At the PBEsol+DMFT level, Ni3Bi (space group Pm-3m) shows an electronic heat capacity coefficient γ of 17.848 mJ/(mol K²).